Computed values

| Crystal | Symmetry | Method | Calculated energy gap of a single layer in vacuum [eV] |
|---|---|---|---|
| Bi₂SnTe₄ | R-3m, No. 166 | vdW-DF-cx | 0.76 |